DFT results

Zr2V3Mo2 in R-3m was studied in r2SCAN meta-GGA, where its density of states within about 0.2 eV of the Fermi level equals 1.287 states/eV per atom.
Cr5Ga2C3 in R-3m was studied in SG4, where its density of states within about 0.2 eV of the Fermi level equals 0.992 states/eV per atom.
Within OFR2, Ta2V3Nb in R-3m is found to have a density of states within about 0.2 eV of the Fermi level of 1.173 states/eV per atom.
CaRhCoP2 in I-4m2 (under biaxial strain of +0.75% in the (100) plane) was studied in BLYP, where its density of states within about 0.2 eV of the Fermi level equals 0.632 states/eV per atom, its spin polarisation near the Fermi level equals 15.34 % and its largest spin moment on one atom equals 0.459 μB.
Within vdW-DF-cx, W7Ni6(10-11) surface in R-3m (12.2 Å thick) is found to have a density of states within about 0.2 eV of the Fermi level of 1.015 states/eV per atom.
Within HSEsol, ScIr2In in Fm-3m is found to have a density of states within about 0.2 eV of the Fermi level of 0.088 states/eV per atom.
Within HSE06 hybrid DFT, La4PSbAs2 in Cmmm ((001) in-plane biaxial strain of -2.25%, no out-of-plane cell relaxation) is found to have a density of states within about 0.2 eV of the Fermi level of 0.050 states/eV per atom.
LuPtC2 in P4/nmm was studied in AM05, where its density of states within about 0.2 eV of the Fermi level equals 0.271 states/eV per atom.
Within r2SCAN meta-GGA, a (110) surface slab of MnAl4 (roughly 9 Å in thickness, a {210} face of the cubic parent, outermost aluminum substituted with gallium) is found to have a density of states within about 0.2 eV of the Fermi level of 0.592 states/eV per atom, a spin polarisation near the Fermi level of -8.13 % and a largest spin moment on one atom of 3.035 μB.
FeMnPtAu5 in Pmm2 was studied in rev-vdW-DF2, where its density of states within about 0.2 eV of the Fermi level equals 0.656 states/eV per atom, its spin polarisation near the Fermi level equals -47.16 % and its largest spin moment on one atom equals 3.841 μB.
KPrO2 in R-3m was studied in DFT-LDA, where its density of states within about 0.2 eV of the Fermi level equals 2.112 states/eV per atom, its mean Fermi velocity equals 0.429 10⁵ m/s, its spin polarisation near the Fermi level equals 100 % and its largest spin moment on one atom equals 1.938 μB.
Rh5Ge in C2/m (under biaxial strain of -3% in the (001) plane) was studied in DFT (PBEsol), where its density of states within about 0.2 eV of the Fermi level equals 1.125 states/eV per atom, its energy relative to the unstrained cell equals 44.09 meV/atom and its mean in-plane stress, positive in tension equals -18.29 GPa.